DFT results

Pm-3m YMg(110) on F-43m ZnSe(110); r²SCAN+rVV10 with HSE06 band edges (remark: this method failed a lab check: a barrier's change between two metals on one substrate); electron barrier 0.36 eV; hole barrier 1.98 eV
K2Ti2O5 (C2/m); r2SCAN; formation energy -2.93 eV per atom